Calculations on CuZnSi4O10 in P4/ncc, tetragonal with r2SCAN meta-GGA yield a Si–O nearest-neighbor distance of 1.61 angstrom, a Cu–O nearest-neighbor distance of 1.97 angstrom and a Zn–O nearest-neighbor distance of 2.10 angstrom.

With r2SCAN+rVV10, we obtain for YSe (100) on Cu3Sn (001) a W_sep of 1.42 J/m2, a minimum atom–atom distance between film and substrate of 2.92 angstrom and a CPD of -1.77 eV.

With r2SCAN+rVV10, we obtain for Hf (0001) bonded to Ta2C (0001) a W_sep of 4.60 J/m2, a work of adhesion (capped at twice the metal surface energy) of 4.33 J/m2, an equilibrium wetting angle θ_eq of 0 degrees and an interfacial distance of 2.55 angstrom.

Calculations on Zr60Ta34Si6 metallic glass (at.%) with r2SCAN meta-GGA (remark: a learned potential made the glass; not converged) yield a Seebeck coefficient at room temperature of 4.0 μV/K.

Calculations on the (100) facet of SmRuGe in P4/nmm, tetragonal (film thickness 6.4 Å) with DFT (PBEsol) yield an average nearest-neighbour interatomic distance of 2.600 angstrom, a separation of the film's two opposite outermost atomic planes of 4.566 angstrom and a minimum nearest-neighbour distance of 2.445 angstrom.

Calculations on LiUO2(BO3) in P2_1/c, monoclinic (absolute temperature 300 K) with r2SCAN meta-GGA yield a median speed of heat-carrying phonons along the highest-κ direction of 1.9 km/s and a median lifetime of heat-carrying phonons along the direction of highest thermal conductivity of 8.2 ps.

Calculations on Hf8Bi in I4/mmm, tetragonal with r2SCAN meta-GGA yield a mean interband ε″ (800–2500 nm) of 42.

Calculations on Nb2Co21B6 in Fm-3m with r2SCAN meta-GGA yield a mean Nb Bader volume of 12.3 Å3, a mean Co Bader volume of 10.3 Å3 and a mean B Bader volume of 7.4 Å3.